compound  space group  case  theory  resistivity ρ at 300 K [μΩ·cm]
half-Heusler MgPdSb  F-43m  -  r2SCAN  10.0
SrAuAl6  P4/mmm  -  PBEsol+SOC  16.0
Ag2Al5  C2/m  on the lattice of Co2Al5  r2SCAN  4.4
B2 ScZn  Pm-3m  -  r2SCAN  20.0
Sr2AlSi3  Imm2  -  r2SCAN  38.0
Sc6Sn2C  Fm-3m  -  r2SCAN  52.5
HfZrMoRh  P4mm  -  r2SCAN  26.5
Ca2Rh3Ni2B4  Fmmm  -  PBEsol  21.8